Calculated properties

crystal & space group & theory & result \\
\hline
Sb$_3$Al$_3$N$_2$As$_4$ & P3m1, No. 156 & DFT (LDA) & volume of the conventional unit cell (12 atoms) 262.8 Å³ \\
SnMgLi & F$\bar{4}$3m, No. 216 & r2SCAN+rVV10 & volume of the conventional unit cell (Z = 4) 295.6 Å³; volume per atom 24.63 Å³ \\
MgHfNiPd & Cmm2 & DFT-HSE06 & volume of the conventional unit cell 397.1 Å³; number of formula units Z 6 \\
zinc-blende HgTe & - & PET-MAD-S 1.6 (machine-learned potential) & conventional cell volume 284.8 Å³; number of atoms in the cell 8 \\
beta-PbO2 & P42/mnm & MS1 & unit cell volume (6 atoms) 86.98 Å³ \\
Sn$_2$RhNiLa & P4/nmm, No. 129 & PET-OMat-S (machine-learned potential) & volume of the conventional unit cell (Z = 2) 212.1 Å³ \\
α-Si$_3$N$_4$ & - & DFT (LDA) & cell volume V 289.8 Å³; number of formula units Z 4 \\
Ba$_8$Sb$_4$OH$_2$ & I4/mmm, No. 139 & MACE-MPA-0 (machine-learned potential) & unit cell volume 1052 Å³; number of formula units Z 2; volume per atom 35.06 Å³ \\
PbSc2B2O7 & R32 & DFT-r2SCAN & cell volume V (hexagonal axes, 36 atoms) 606.0 Å³ \\
Sn$_3$RbCs$_2$I$_9$ & P$\bar{3}$m1, No. 164 & DFT (LDA) & unit cell volume (Z = 1) 663.9 Å³ \\
W$_2$Nb$_2$CN$_3$ & Cmmm, No. 65 & DFT-PBEsol & cell volume V (16 atoms) 166.1 Å³ \\
GaInCu$_2$Se$_4$ & I$\bar{4}$2m, No. 121 & r2SCAN+D3(BJ)-ATM & cell volume 365.5 Å³; number of atoms in the cell 16 \\
NbP$_2$ & C2/m, No. 12 & r2SCAN+rVV10 & volume of the conventional unit cell 191.8 Å³; number of formula units Z 4 \\
MoNa$_2$O$_3$ & C2/m, No. 12 & DFT-PBEsol & volume of the unit cell 267.6 Å³; number of atoms in the cell 24 \\
3R-MoSSe & - & PBE+D3(BJ) & cell volume (hexagonal axes, Z = 3) 164.7 Å³ \\
Ga$_4$In$_2$PAs$_5$ & Pm, No. 6 & DFT-PBE & conventional cell volume (Z = 1) 301.5 Å³; volume per atom 25.12 Å³ \\